DFT-r2SCAN predicts that Ba24Hf5ReO36 (P-3) has a crystallographic density D_x of 6.85 g cm⁻³, an energy relative to the most stable decomposition products of 57 meV atom⁻¹ and a cohesive energy E_c of 5.92 eV per atom.
r2SCAN with HSE06 band edges gives Sb-site Co in weberite-type Ca2Sb2O7 (site 4d at 0.25 0.25 0.75) (remark: further charges may be stable) a (+/0) level relative to the valence band maximum of 0.85 eV, a (+/0) level's depth below the conduction band minimum of 2.93 eV, a (0/-) level relative to the valence band maximum of 1.21 eV, a (0/-) level's depth below the conduction band minimum of 2.58 eV, a (-/2-) level relative to the valence band maximum of 2.39 eV and a (-/2-) level's depth below the conduction band minimum of 1.39 eV.